Calculated properties

According to r2SCAN, CuYSe$_{2}$ in P3m1 (at 300 kelvin) has a median mean free path (MFP) of heat-conducting phonons of 65 nm, a κ-weighted median phonon speed of 2.2 km/s and a median τ$_{ph}$ (heat carriers) of 26 ps.
At the r²SCAN+rVV10 level, InGdBa$_{2}$Se$_{5}$ in Cmc2$_{1}$ (at 300 kelvin) shows a median mean free path (MFP) of heat-conducting phonons of 23 nm, a κ-weighted median phonon speed of 1.6 km/s and a median τ$_{ph}$ (heat carriers) of 14 ps.
At the r2SCAN level, α-MgH$_{2}$ in P4$_{2}$/mnm (at 600 kelvin) shows a median mean free path (MFP) of heat-conducting phonons of 14 nm, a κ-weighted median phonon speed of 4.8 km/s and a median τ$_{ph}$ (heat carriers) of 2.9 ps.
At the r²SCAN+rVV10 level, GaScSr$_{2}$Se$_{5}$ in Cmc2$_{1}$ (at 600 kelvin) shows a median mean free path (MFP) of heat-conducting phonons of 9.7 nm, a κ-weighted median phonon speed of 2.0 km/s and a median τ$_{ph}$ (heat carriers) of 4.4 ps.